Task: estimate the GGA-PBEsol result for MgBeSi2P4 [I-4, No. 82] (carriers: holes, per-atom: 0.1).
Answer: SC transition temperature (hole-doped, 0.1 h⁺/atom) 12.0 K, anisotropic Tc at a doping of 0.1 holes per atom 13.0 K, λep (hole-doped, 0.1 h⁺/atom) 0.91 and electron-phonon-coupling-weighted log-average phonon energy at a hole concentration of 0.1 per atom 18.1 meV